Cs2CuO2 (I4/mmm)
functional: rev-vdW-DF2
cell volume V (10 atoms): 256.4 Å³

RbCdCl2Br (P4/mmm)
functional: r2SCAN0
cell volume V: 148.8 Å³
number of formula units Z: 1

Sr2Ga3Ge (Pmm2)
functional: AM05
cell volume V (Z = 1): 148.2 Å³

NbN2F4 (P-1)
functional: rVV10
cell volume V: 116.6 Å³
number of atoms in the cell: 7

LaIrPtSi2 (P4/nmm)
functional: PBEsol
cell volume V (10 atoms): 175.0 Å³
volume per atom: 17.50 Å³

CoCu (Pm-3m)
functional: EAM (force field)
cell volume V: 23.36 Å³
number of formula units Z: 1

In2AsSb (P3m1)
functional: MACE-MPA-0 (machine-learned potential)
cell volume V: 131.4 Å³
number of formula units Z: 1
volume per atom: 32.86 Å³

BaAg2TiF8 (P2/m)
functional: PBEsol
cell volume V: 188.4 Å³
number of formula units Z: 1

ordered KTaSe1.5S0.5 (P3m1)
functional: PBEsol
cell volume V: 170.9 Å³
number of atoms in the cell: 8

Cu2CoCl6 (Pnnm)
functional: r2SCAN+rVV10
cell volume V (18 atoms): 367.0 Å³

CuInAl2Ga2O8 (Imm2)
functional: r2SCAN
cell volume V: 289.9 Å³
number of atoms in the cell: 28

MgI2O6 (P3)
functional: PBE+D3(BJ)
cell volume V: 126.9 Å³
number of atoms in the cell: 9